Computed values

According to r2SCAN shifted to the HSE06 gap, Sr2Cu2S3 (C2/m) has a n(589 nm) at 18° from the a axis of 2.60, a refractive index for 589 nm light polarised parallel to the b-axis of 2.70 and a refractive index (589 nm, 13° from c) of 2.72. According to r2SCAN+U shifted to the HSE06 gap, FeAsO4 (Pmn21) has a refractive index at 589 nm for light polarized along a of 2.05, a refractive index for 589 nm light polarised parallel to the b-axis of 2.13 and a nc(589 nm) of 2.13.